Simulation summary

At the r2SCAN with HSE06 band edges level, a Fe_Sb center in β-Sb₂O₃ (in the growth that favours it most) (remark: further charges may be stable) shows an E_f(q = -1, EF = E_VBM) of 2.97 eV and an E_f(q = -2, EF = E_VBM) of 5.88 eV.
At the r2SCAN with HSE06 band edges level, an Al_Sn center in stannite-type Cu₂HgSnS₄ (in the growth that favours it most) shows an E_f(q = 0, EF = E_VBM) of 0.79 eV and an E_f(q = -1, EF = E_VBM) of 0.82 eV.
According to r2SCAN with HSE06 band edges, N on O's site in Mg2TiO4 (space group P4122) (site 8d at 0.26 0.48 0.98, in the growth that favours it most) (remark: further charges may be stable) has an E_f(q = +3, EF = E_VBM) of -1.81 eV, an E_f(q = +2, EF = E_VBM) of -0.66 eV, an E_f(q = +1, EF = E_VBM) of 1.13 eV, an E_f(q = 0, EF = E_VBM) of 2.79 eV and an E_f(q = -1, EF = E_VBM) of 4.86 eV.
According to r2SCAN with HSE06 band edges, a Ga_Cu center in chalcopyrite CuGaS₂ (in the growth that favours it most) has an E_f(q = +2, EF = E_VBM) of -0.64 eV and an E_f(q = 0, EF = E_VBM) of 2.27 eV.
At the r2SCAN with HSE06 band edges level, a Zr_Sc center in Sr₂ScSbO₆ (space group P2₁/c) (in the growth that favours it most) shows an E_f(q = +1, EF = E_VBM) of -3.26 eV and an E_f(q = -1, EF = E_VBM) of 6.40 eV.
At the r2SCAN with HSE06 band edges level, a Liᵢ center in α-KHF₂ (space group I4/mcm) (in the growth that favours it most) shows an E_f(q = +1, EF = E_VBM) of -3.47 eV and an E_f(q = 0, EF = E_VBM) of 5.71 eV.
According to r2SCAN with HSE06 band edges, a Taᵢ center in scheelite-type YTaO₄ (in the growth that favours it most) (remark: further charges may be stable) has an E_f(q = +5, EF = E_VBM) of -13.02 eV, an E_f(q = +4, EF = E_VBM) of -10.23 eV, an E_f(q = +3, EF = E_VBM) of -7.16 eV, an E_f(q = +2, EF = E_VBM) of -3.30 eV, an E_f(q = +1, EF = E_VBM) of 0.46 eV and an E_f(q = 0, EF = E_VBM) of 5.16 eV.
At the r2SCAN+rVV10 with HSE06 band edges level, a Sn_Ga center in gallium telluride Ga₂Te₃ (space group Cc) (site 4a at 0.03 0.25 0.5, in the growth that favours it most) shows an E_f(q = +1, EF = E_VBM) of 0.22 eV, an E_f(q = 0, EF = E_VBM) of 0.98 eV and an E_f(q = -1, EF = E_VBM) of 1.80 eV.
According to r2SCAN with HSE06 band edges, a V_Ga center in Ag₂Ga₂TeS₃ (space group C2) (in the growth that favours it most) has an E_f(q = +1, EF = E_VBM) of 1.92 eV, an E_f(q = 0, EF = E_VBM) of 2.51 eV, an E_f(q = -1, EF = E_VBM) of 3.24 eV, an E_f(q = -2, EF = E_VBM) of 4.39 eV and an E_f(q = -3, EF = E_VBM) of 5.97 eV.
According to r2SCAN with HSE06 band edges, an Al_Ge center in ZnBeGe₂N₄ (space group I4̄) (site 2d at 0 0.5 0.75, in equilibrium with the phases into which the crystal would decompose) (remark: further charges may be stable) has an E_f(q = 0, EF = E_VBM) of 2.11 eV and an E_f(q = -1, EF = E_VBM) of 2.54 eV.
According to r2SCAN+rVV10 with HSE06 band edges, a Hᵢ center in indium bromide InBr₃ (space group R3̄) (in the growth that favours it most) has an E_f(q = +1, EF = E_VBM) of -0.58 eV and an E_f(q = -1, EF = E_VBM) of 5.29 eV.
At the r2SCAN with HSE06 band edges level, S vacancy in FeSbS (space group P21/c) (in the growth that favours it most) shows an E_f(q = +1, EF = E_VBM) of 1.85 eV, an E_f(q = 0, EF = E_VBM) of 2.48 eV, an E_f(q = -1, EF = E_VBM) of 3.23 eV and an E_f(q = -2, EF = E_VBM) of 4.38 eV.
At the r2SCAN with HSE06 band edges level, an O_N center in α-P₃N₅ (space group C2/c) (site 8f at 0.13 0.36 0.19, in equilibrium with the phases into which the crystal would decompose) shows an E_f(q = +1, EF = E_VBM) of -1.30 eV, an E_f(q = 0, EF = E_VBM) of 2.15 eV and an E_f(q = -1, EF = E_VBM) of 4.94 eV.
According to r2SCAN+rVV10 with HSE06 band edges, samarium incorporated on the tin sublattice in Ba$_{13}$Sn$_8$Si$_6$As$_{22}$ (space group I$\bar{4}$2m) (at the defect's most favorable μ limit) has an E_f(q = +1, EF = E_VBM) of 1.03 eV, an E_f(q = 0, EF = E_VBM) of 1.88 eV and an E_f(q = -1, EF = E_VBM) of 2.88 eV.
At the r2SCAN+rVV10 with HSE06 band edges level, a Ta_Hf center in 1T-HfS₂ (in the growth that favours it most) shows an E_f(q = +1, EF = E_VBM) of -0.65 eV, an E_f(q = 0, EF = E_VBM) of 0.54 eV and an E_f(q = -1, EF = E_VBM) of 2.51 eV.
According to r2SCAN with HSE06 band edges, a V_F center in lithium titanium fluoride LiTiF₅ (space group C2/c) (site 8f at 0.03 0.26 0.46, in the growth that favours it most) (remark: further charges may be stable; Its formation energy is below zero at every Fermi level, so either the crystal takes up this defect in bulk, or a competing phase that would limit it isn't listed) has an E_f(q = +1, EF = E_VBM) of -4.07 eV and an E_f(q = 0, EF = E_VBM) of -0.32 eV.
At the r2SCAN with HSE06 band edges level, interstitial S in sulvanite Cu3VS4 (space group P-43m) (in the growth that favours it most) shows an E_f(q = +1, EF = E_VBM) of 1.50 eV, an E_f(q = 0, EF = E_VBM) of 1.84 eV and an E_f(q = -1, EF = E_VBM) of 3.48 eV.
According to r2SCAN with HSE06 band edges, a Tb_Ca center in ordered Sr₀.₇₅Ca₀.₂₅O (space group Cmmm) (in the growth that favours it most) has an E_f(q = +1, EF = E_VBM) of -4.13 eV and an E_f(q = 0, EF = E_VBM) of 0.66 eV.
According to r2SCAN with HSE06 band edges, interstitial Er in ErPO4 (space group I41/amd) (in the growth that favours it most) has an E_f(q = -3, EF = E_VBM) of 26.70 eV.
At the r2SCAN with HSE06 band edges level, a Co_Cu center in SrCu₂GeSe₄ (space group Ama2) (in the growth that favours it most) (remark: further charges may be stable) shows an E_f(q = +2, EF = E_VBM) of 0.92 eV, an E_f(q = +1, EF = E_VBM) of 0.03 eV, an E_f(q = 0, EF = E_VBM) of 0.78 eV, an E_f(q = -1, EF = E_VBM) of 2.71 eV, an E_f(q = -2, EF = E_VBM) of 4.49 eV and an E_f(q = -4, EF = E_VBM) of 8.05 eV.
According to r2SCAN with HSE06 band edges, a Siᵢ center in andalusite (Al₂SiO₅) (in the growth that favours it most) has an E_f(q = +2, EF = E_VBM) of -3.97 eV, an E_f(q = +1, EF = E_VBM) of 0.69 eV, an E_f(q = 0, EF = E_VBM) of 5.56 eV and an E_f(q = -1, EF = E_VBM) of 10.75 eV.
At the r2SCAN with HSE06 band edges level, a Znᵢ center in ilmenite-type ZnGeO₃ (in the growth that favours it most) (remark: further charges may be stable) shows an E_f(q = +2, EF = E_VBM) of -3.87 eV and an E_f(q = 0, EF = E_VBM) of 4.88 eV.
At the r2SCAN+rVV10 with HSE06 band edges level, a Sᵢ center in ordered BaSe₀.₅S₀.₅ (space group R3̄m) (in the growth that favours it most) (remark: further charges may be stable) shows an E_f(q = +2, EF = E_VBM) of 0.39 eV, an E_f(q = +1, EF = E_VBM) of 0.76 eV, an E_f(q = 0, EF = E_VBM) of 1.07 eV and an E_f(q = -2, EF = E_VBM) of 6.14 eV.
According to r2SCAN with HSE06 band edges, a S_N center in Sr₂PO₃N (space group Pnma) (in the growth that favours it most) has an E_f(q = -1, EF = E_VBM) of 7.28 eV.